Calculated properties

## LaFe₂P₂ [I4/mmm]
DFT-r2SCAN results
rigidity modulus: 56 GPa
Young's modulus: 140 GPa

## CaCu₂Zn₁₀ [Fmmm]
DFT-r2SCAN results
unsigned quadrupole coupling constant (QCC) of Cu: 10.3 MHz
highest pure quadrupole resonance frequency of copper: 5.17 MHz